First-principles data

When TaTiCrRu (P4mm, No. 99) is calculated with BEEF-vdW, the total magnetic moment is 0.52 μB/formula unit.